First-principles data

Q: What does DFT (PBEsol) give for ZrFeRhIn (space group F-43m)?
A: The unit-cell volume is 251.3 Å³ and the number of formula units Z is 4.

Q: What does DFT (PBE) give for Pb2 S1 Te1 (space group P4/mmm, No. 123)?
A: The unit-cell volume is 126.5 Å³, the number of formula units Z is 1 and the volume per atom is 31.62 Å³.

Task: estimate the r2SCAN+rVV10 result for As1 Se2 Sn4 Te1 (space group P2/m, No. 10).
Answer: unit-cell volume 215.4 Å³ and number of atoms in the cell 8

Task: estimate the MS1 result for the Ti-Fe-Ga compound Ti4Fe5Ga (space group P4/mmm, No. 123).
Answer: unit-cell volume (Z = 1) 125.4 Å³ and volume per atom 12.54 Å³

Q: What does OFR2 give for barium lanthanum selenide (BaLa2Se3) (space group P-3m1, No. 164)?
A: The unit-cell volume (6 atoms) is 177.4 Å³.

Task: estimate the PET-OMat-S (machine-learned potential) result for bct elemental tin (space group I4/mmm, No. 139) (remark: doubtful: it relaxed to a cell whose proportions differ from the given one's by over 8%).
Answer: unit-cell volume (2 atoms) 55.73 Å³ and volume per atom 27.86 Å³

Q: What does DFT (PBE) give for calcium diiodide (CaI2) (space group P-3m1, No. 164)?
A: The unit-cell volume is 140.7 Å³ and the number of formula units Z is 1.

Task: estimate the r2SCAN meta-GGA result for the Sm-Mg-Rh compound SmMg4Rh5 (space group P4/mmm, No. 123).
Answer: unit-cell volume 159.7 Å³, number of atoms in the cell 10 and volume per atom 15.97 Å³